Sc₂Au₈Ga (space group Immm, orthorhombic)
functional: r²SCAN
reflectivity for light of wavelength 450 nm: 53 %
reflectivity for light of wavelength 550 nm: 62 %
reflectivity for light of wavelength 633 nm: 65 %
reflectivity for light of wavelength 650 nm: 66 %

BaSr₂MgO (space group P4/mmm, tetragonal)
functional: r²SCAN+rVV10
L*: 66
CIE a*: 1
CIELAB b*: -5
chroma (C*ab): 5

Sn₂Si (space group C222₁, orthorhombic)
functional: HSE06
calculated energy band gap: 1.3 eV

SrPbAl₄O₂(BO₃)₄ (space group R-3, rhombohedral)
functional: HSE06
calculated energy band gap: 6.0 eV

CuTiPSe₅ (space group P-1, triclinic), Br_Se, lattice site 2i, frac. coords [0.06, 0.23, 0.53]
functional: HSE06
(1+/0) level relative to the valence band maximum: 0.15 eV
(1+/0) level's depth below the conduction band minimum: 0.78 eV

Fe₇Al₂ (space group P-3m1, trigonal), at 6 gigapascals
functional: HSE06
remark: doubtful: the cell isn't fully relaxed
magnetization M: 2.1 μB per atom

Sr2SmSbO6 (space group P21/c), Zr on Sm's site
functional: DD-RSH-CAM
remark: 4f levels left out
(1+/1−) level relative to the valence band maximum: 5.68 eV
(1+/1−) level's depth below the conduction band minimum: 1.49 eV

amorphous Hf56Si38Al6 oxynitride with 43% N
functional: r²SCAN with HSE06's shift
remark: a learned potential made the glass
calculated E_Tauc: 3.852 eV
real part of the refractive index at 633 nm: 2.149

CuAl₂Si₂O₇F₂ (space group Pnma, orthorhombic), neutral Va_O, under oxygen-rich conditions, 8d position at fractional coordinates 0.24, 0.65, 0.47
functional: r²SCAN
energy of formation: 5.8 eV

Zr₂Pt₂AlBi (space group I-42d, tetragonal)
functional: r²SCAN
rms vibrational amplitude of zirconium in the c direction at 298 K: 0.064 Å
298 K rms displacement ⟨u_⊥c²⟩^(1/2) of zirconium atoms: 0.066 Å
rms vibrational amplitude of platinum in the c direction at 298 K: 0.068 Å
298 K rms displacement ⟨u_⊥c²⟩^(1/2) of platinum atoms: 0.067 Å
rms vibrational amplitude of aluminum in the c direction at 298 K: 0.075 Å
298 K rms displacement ⟨u_⊥c²⟩^(1/2) of aluminum atoms: 0.077 Å

La2Fe2Te5 (space group Cmc21)
functional: HSE06
calculated energy band gap: 0.6 eV

Al₄VO₇ (space group Cmcm, orthorhombic)
functional: r²SCAN+U
Al RMS displacement per axis at 0 K: 0.044 Å
V RMS displacement per axis at 0 K: 0.042 Å
O RMS displacement per axis at 0 K: 0.055 Å